Computed values

When AuVO3 [Imma] is calculated with DFT (r2SCAN), the volume of the conventional unit cell (20 atoms) is 381.8 Å³.
When IrSb [P6_3mc] is calculated with r2SCAN+SOC, the volume of the conventional unit cell is 99.48 Å³ and the number of formula units Z is 2.
When CaMnFeP2 [I-4m2] is calculated with WC, the volume of the conventional unit cell is 142.3 Å³ and the number of atoms in the cell is 10.
When InRu [Pm-3m] is calculated with PW91, the volume of the conventional unit cell is 33.68 Å³ and the number of atoms in the cell is 2.
We ran SevenNet-0 (machine-learned potential) on Cs2LiCoF6 [R-3m] and found that its volume of the conventional unit cell (hexagonal axes) is 967.9 Å³ and its number of atoms in the cell is 60.
When K2PdTe2 [Immm] is calculated with DFT (r2SCAN), the volume of the conventional unit cell is 328.0 Å³, the number of formula units Z is 2 and the volume per atom is 32.80 Å³.
When Li2Co2Ga3 [I4/mmm] is calculated with DFT-PBEsol, the volume of the conventional unit cell is 182.4 Å³ and the number of formula units Z is 2.
When RbOsCl6 [C2/c] is calculated with r2SCAN+rVV10, the volume of the conventional unit cell (32 atoms) is 824.0 Å³.